Computed values

Within HSEsol, Ca2Ir4InGe3 [P-4m2] is found to have a cell volume V (Z = 1) of 181.9 Å³. Within r²SCAN+rVV10, RbKPdTe2 [Imm2] is found to have a unit cell volume of 333.3 Å³, a number of atoms in the cell of 10 and a volume per atom of 33.33 Å³. Within DFT-r2SCAN, AgGaGeSe4 [I-4] is found to have a unit cell volume (Z = 2) of 357.1 Å³. Within DFT-r2SCAN, MgPb4Se5 [R-3m] is found to have a cell volume (hexagonal axes, Z = 3) of 829.7 Å³.